formula, space group, method, result
Ge2Sb2Te3Se2, P-3m1, r2SCAN+D4, volume of the conventional unit cell 251.5 Å³; number of formula units Z 1
Li2CaSnS4, I-42m, r2SCAN+rVV10, unit cell volume 336.2 Å³; number of atoms in the cell 16; volume per atom 21.01 Å³